Q: What does WC give for AlMoNi2 (space group P63/mmc, hexagonal)?
A: The heat of formation is -0.22 eV atom⁻¹.